Calculated properties

Within r2SCAN+rVV10, Rh(001) on CaO(001) (rock salt structure) is found to have an interfacial distance of 2.46 Å.
cubic Ca₆Mg₂₃ (space group #225) was studied in r²SCAN, where its elastic constant C11 equals 48.7 GPa, its elastic constant C12 equals 25.0 GPa and its elastic constant C44 equals 28.1 GPa.
elemental silver (Ag) (-0.75% isotropic strain within the (111) plane) was studied in EAM (force field), where its strain energy equals 1.233 meV per atom and its mean in-plane stress (negative in compression) equals -1.570 GPa.
Within r2SCAN+rVV10, Cd(O2)Cl2 (space group C2/m) is found to have a calculated band gap E_g of 3.07 eV.
Within r2SCAN+rVV10, cubic Cd₃PtS₄ (space group #215) is found to have a site magnetic moment (max.) of 0.79 μB, a magnetization of 0.00 T, an abs((N_↑ − N_↓)/(N_↑ + N_↓)) at E_F of 0.00 % and an energy change from FM to the most stable non-FM ordering of -7.9 meV per magnetic atom.
Within r²SCAN, cubic Ba₂ZrIrO₆ (space group #225) is found to have an elastic constant C11 of 322 GPa, an elastic constant C12 of 108 GPa and an elastic constant C44 of 77.5 GPa.
Within rVV10, V_F⁰ (site 2 of 3) in tetragonal chromium oxytrifluoride (CrOF₃) (space group #76) (cell size N_atoms = 40) is found to have a net spin magnetisation per cell of 9.001 μB and a largest on-site spin moment of 1.934 μB.
Within r²SCAN, orthorhombic PrPdGa (space group #62) is found to have a ΔE_f of -0.87 eV per atom.